Computed values

We ran DFT (LDA) on SrPdSb in P-6m2 and found that its lowest optical phonon frequency at Γ (imaginary shown as negative) is 90.74 cm-1. We ran r2SCAN+rVV10 on UBa<sub>2</sub>Tl<sub>2</sub>Se<sub>6</sub> in C2/m, no. 12 and found that its mean Bader basin volume V<sub>Bader</sub> of Tl is 33.1 Å³, its mean Bader basin volume V<sub>Bader</sub> of Ba is 28.7 Å³, its mean Bader basin volume V<sub>Bader</sub> of U is 18.9 Å³ and its mean Bader basin volume V<sub>Bader</sub> of Se is 38.2 Å³. We ran DFT-r2SCAN on Na<sub>2</sub>Sr<sub>6</sub>Ni in Fm-3m and found that its G is 7 GPa and its Young's modulus of elasticity is 18 GPa. When Ca<sub>2</sub>ZnNi<sub>2</sub> in Immm ((100) biaxial strain, ε<sub>∥</sub> = +1.6%, ε<sub>⊥</sub> = 0) is calculated with DFT-HSE06, the lowest optical phonon frequency at Γ (imaginary shown as negative) is 76.96 cm-1. When BaSr<sub>3</sub>Ca<sub>2</sub> in P4/mmm is calculated with DFT-r2SCAN, the mean Bader basin volume V<sub>Bader</sub> of Ba is 52.0 Å³, the mean Bader basin volume V<sub>Bader</sub> of Sr is 42.9 Å³ and the mean Bader basin volume V<sub>Bader</sub> of Ca is 68.9 Å³. We ran DFT-r2SCAN on La<sub>2</sub>Pt<sub>4</sub>Zn<sub>3</sub>Al in P-4m2 and found that its width of the energy range where the principal components of Re ε differ in sign is 0.00 eV and its average interband ε₂ between 800 and 2500 nm is 47. We ran r2SCAN+rVV10 on the random-alloy phase of Au<sub>0.111</sub>Bi<sub>1.889</sub>Se<sub>3</sub> in R-3m (remark: The cell didn't keep the structure that is given, since its atoms moved up to 1.3 Å from their sites, so its values are those of a distorted form) and found that its average length of the bismuth–selenium bonds in this structure is 2.96 Å and its average length of the gold–selenium bonds in this structure is 3.25 Å. We ran DFT-r2SCAN on LaRh<sub>3</sub>Cu<sub>2</sub> in P6/mmm and found that its electric field gradient V<sub>zz</sub> at La is 5.57 ×10²¹ V/m², its EFG asymmetry parameter η at the La site is 0.00, its absolute value of the nuclear quadrupole coupling constant of lanthanum is 27.7 MHz, its frequency of the uppermost La NQR line is 5.94 MHz, its electric field gradient V<sub>zz</sub> at Rh is -6.25 ×10²¹ V/m² and its EFG asymmetry parameter η at the Rh site is 0.03. We ran DFT-PBEsol on K3VSe4 in I-43m (remark: doubtful) and found that its ⟨ε<sub>∞</sub>⟩ is 5.323 and its static refractive index n(0) averaged over directions is 2.307. When Na<sub>2</sub>TiOS<sub>2</sub> in P2<sub>1</sub>/c is calculated with derived from HSE06, and from the study of doping limits (r2SCAN, against HSE06's band edges), the doping-limit window width is 2.77 eV. We ran r2SCAN+U on olivine LiNiPO<sub>4</sub> and found that its ΔE<sub>f</sub> is -2.3 eV/atom. When Y<sub>6</sub>OsO<sub>12</sub> in R-3 is calculated with DFT-PBEsol, the electronic density of states near the Fermi level (within about 0.4 eV) is 0.219 states/eV per atom, the near-E<sub>F</sub> spin polarization is 90.37 % and the largest atomic spin magnetic moment is 1.336 Bohr magnetons. When Bi<sub>3</sub>InO<sub>6</sub> in R-3 is calculated with DFT-r2SCAN, the formation energy relative to the convex hull is 59 meV atom⁻¹, the crystal binding energy relative to isolated atoms is 4.00 eV/atom, the density ρ is 8.41 g/cm³ and the spin-orbit-corrected formation energy per atom is -1.234 eV/atom. When BaZn<sub>2</sub>(AsO<sub>4</sub>)<sub>2</sub> in P2<sub>1</sub>/c is calculated with DFT-r2SCAN, the B<sub>0</sub> is 55 GPa. We ran DFT-r2SCAN on Sc3CuO in Cmcm and found that its density ρ is 4.44 g/cm³, its formation energy ΔE<sub>cp</sub> relative to the most competing phases is 60 meV atom⁻¹, its crystal binding energy relative to isolated atoms is 5.18 eV/atom and its density of states at the Fermi level is 0.93 per eV per atom. When Ba<sub>3</sub>AsCl<sub>3</sub> in Pm-3m is calculated with r2SCAN+D3(BJ), the ΔE<sub>f</sub> is -2.4 eV/atom. When InAlSb2 in P-4m2 (+1.6% biaxial strain in the (001) plane, other dimensions held) is calculated with DFT-HSE06, the lowest optical phonon frequency at Γ (imaginary shown as negative) is 43.29 cm-1. We ran DFT-r2SCAN on TlClO4 in Pnma and found that its static dielectric constant ε<sub>0</sub> is 10. We ran DFT-r2SCAN on BaIr2BP in I4mm and found that its G is 65.0 GPa, its Young's modulus of elasticity is 163 GPa, its Poisson's ratio is 0.25, its density ρ is 9.99 g/cm³, its bulk modulus B is 98.7 GPa and its elastic anisotropy (universal index) is 1.8. We ran r2SCAN+rVV10 on CsRbPb<sub>2</sub>Bi<sub>2</sub> in Imm2 and found that its electron DOS effective mass is 1.4 m₀, its electron effective density of states (Nc) at room temperature is 4e+19 cm^-3, its energy of the next conduction band above the lowest one is 0.32 eV, its m<sub>h</sub>* is 0.30 m₀, its valence band DOS mass is 2.8 m₀ and its valence band effective density of states N<sub>v</sub> at room temperature is 1.2e+20 cm^-3. We ran r2SCAN and r2SCAN+rVV10 on Cs2CdBr4 in P21/c (remark: has imaginary modes) and found that its ε<sub>∞</sub> is 2.88, its phonon contribution to the static permittivity is 3.63, its n is 1.70, its optical anisotropy Δn is 0.029, its sub-bandgap reflectance is 0.067 and its high-frequency polarizability α<sub>∞</sub> is 25.3 Å³ per formula unit. We ran DFT-HSE06 on the hydrogen–carbon complex (H<sub>i</sub>–C<sub>Si</sub>) in zinc-blende Si<sub>0.5</sub>Ge<sub>0.5</sub> in F-43m (modeled as an ordered alloy) (remark: C_Si–H_i(+1) can rearrange into a lower defect; C_Si–H_i can rearrange into a lower defect; C_Si(0) can rearrange into a lower defect) and found that its binding energy of the complex (> 0 is attractive) for (C<sub>Si</sub>-H<sub>i</sub>)<sup>+</sup> formed from C<sub>Si</sub><sup>0</sup> + H<sub>i</sub><sup>+</sup> is 0.85 eV. We ran r2SCAN+rVV10 on chalcopyrite LiInSe<sub>2</sub> and found that its theoretical E<sub>g</sub> is 2.1 eV. In experiments on LiInSe2 (Pna21), the band gap is 2.85 eV. When Hg<sub>2</sub>SnSiP<sub>4</sub> in I-4 is calculated with Boltzmann equation in r2SCAN, the relative coherence contribution to the lattice thermal conductivity at room temperature (BTE, r2SCAN) is 3.02 %, the ratio of maximum to minimum directional lattice thermal conductivity at room temperature from the Boltzmann transport equation with the r2SCAN functional is 1.13, the lattice contribution to the thermal conductivity along the least conducting axis at room temperature, calculated by solving the BTE with the r²SCAN functional is 1.72 W/(m·K), the mean fractional phonon linewidth at room temperature from r²SCAN Boltzmann transport calculations is 1.41 % and the r2SCAN direction-averaged lattice thermal conductivity κ<sub>L</sub> at room temperature is 1.88 W/(m·K). When ordered Al<sub>0.5</sub>Ga<sub>1.5</sub>S<sub>3</sub> in P1 is calculated with DFT-PBEsol, the static dielectric constant ε<sub>0</sub> is 10. We ran DFT-r2SCAN on Tb3P2Se in P-3m1 (remark: 4f levels left out) and found that its theoretical E<sub>g</sub> is 0.0 eV. When CsAlS3 in Cc is calculated with r2SCAN+rVV10, the volume is 29 Å^3/atom. We ran DFT-HSE06 on N vacancy in ScGa7N8 in Cm (site 2a at 0.76 0 0.65) (remark: further charges may be stable) and found that its E(3+/2+) - E<sub>VBM</sub> is 0.50 eV, its E<sub>CBM</sub> - E(3+/2+) is 2.89 eV, its E(2+/+) - E<sub>VBM</sub> is 0.75 eV, its E<sub>CBM</sub> - E(2+/+) is 2.64 eV, its E(+/0) - E<sub>VBM</sub> is 2.97 eV and its E<sub>CBM</sub> - E(+/0) is 0.41 eV. We ran DFT-r2SCAN on Ag9Si2O8(NO3) in P1 and found that its ∂E<sub>g</sub>/∂p is 16.1 meV/GPa, its theoretical volume deformation potential of the band gap a<sub>V</sub> is -1.09 eV, its theoretical change in the smallest direct energy gap per unit volumetric strain is -0.96 eV and its bulk modulus B is 67.6 GPa. We ran r2SCAN+rVV10 on BaPbOS in Pca2<sub>1</sub> and found that its electric field gradient V<sub>zz</sub> at O is 6.34 ×10²¹ V/m², its EFG asymmetry parameter η at the O site is 0.28, its absolute value of the nuclear quadrupole coupling constant of oxygen is 3.92 MHz, its frequency of the uppermost O NQR line is 1.16 MHz, its electric field gradient V<sub>zz</sub> at S is 6.02 ×10²¹ V/m² and its EFG asymmetry parameter η at the S site is 0.95. We ran r2SCAN+U on Na2Ca3PuO6 in C2/m and found that its mean Bader basin volume V<sub>Bader</sub> of Na is 8.1 Å³, its mean Bader basin volume V<sub>Bader</sub> of Ca is 11.7 Å³, its mean Bader basin volume V<sub>Bader</sub> of Pu is 16.5 Å³ and its mean Bader basin volume V<sub>Bader</sub> of O is 16.1 Å³. We ran r2SCAN+U on TlAg2UCl8 in P-1 and found that its valence band effective density of states N<sub>v</sub> at room temperature is 2.4e+20 cm^-3, its VB1–VB2 splitting in the spin channel of the VBM is 0.52 eV and its energy distance to the opposite-spin VBM is 0.02 eV.